Crystal; Symmetry; Functional; Remark; Result
HfZrMoS6; P-31c; rev-vdW-DF2; doubtful: the cells may be in different spin or electronic states, so their differences needn't come from the stated change; cell volume V (Z = 2) 367.3 Å³
ordered PbSe0.5Te0.5; Pmm2; B3LYP; -; "cell volume V 141.7 Å³; number of atoms in the cell 4"
Mo3Ag; P4/mmm; DFT-PBE; -; cell volume V (Z = 1) 65.22 Å³
CsAsO3; P2_1/c; DFT-r2SCAN; -; cell volume V (20 atoms) 409.2 Å³